Simulation summary

compound & symmetry & method & result \\
\hline
tetragonal MoNi3Pd4 & #115 & DFT (PBEsol) & volume of the unit cell (8 atoms) 104.9 Å³; volume per atom 13.12 Å³ \\
β1-AlCu3 & #225 & AM05 & unit cell volume 192.1 Å³; number of atoms in the cell 16 \\
tetragonal Cl5Ge2K & #140 & r2SCAN+rVV10 & unit cell volume 813.1 Å³; number of formula units Z 4; volume per atom 25.41 Å³ \\
rhombohedral AgBaGaPd & #160 & SevenNet-0 (machine-learned potential) & volume of the unit cell (hexagonal axes) 308.1 Å³; number of atoms in the cell 12 \\
triclinic Au2Hg2S5Sc2Te & #1 & DFT (r2SCAN) & volume of the conventional unit cell 311.5 Å³; number of formula units Z 1 \\
half-Heusler NiSbSc & - & DFT-LDA & unit cell volume (12 atoms) 211.8 Å³ \\
orthorhombic sulfur dioxide & #41 & optB86b-vdW & volume of the conventional unit cell 211.1 Å³; number of atoms in the cell 12; volume per atom 17.59 Å³ \\
CuPdNiGa & F-43m & DFT (PBE) & volume of the conventional unit cell (Z = 4) 208.8 Å³ \\
Zr2TaC2 & C2/c & DFT (PBEsol) & cell volume V (20 atoms) 288.7 Å³ \\
monoclinic Ga3In5S8 & #5 & DFT (PBEsol) & unit-cell volume 735.4 Å³; number of atoms in the cell 32 \\
rhombohedral BaGa2I6 & #146 & r2SCAN+rVV10 & volume of the conventional unit cell (hexagonal axes) 1172 Å³; number of formula units Z 3; volume per atom 43.39 Å³ \\
cubic boron arsenide & - & DFT (PBEsol) & volume of the unit cell (8 atoms) 109.1 Å³ \\